Task: estimate the LDA (VWN) result for ZrTa3Si2Ge2Te4 (Fmm2) (remark: doubtful: it includes the strain energy of another functional's geometry).
Answer: energy of mixing ΔE_mix (reference states: ZrTa3Si4Te4 and ZrTa3Ge4Te4, both in space group I4mm) 4.202 meV/atom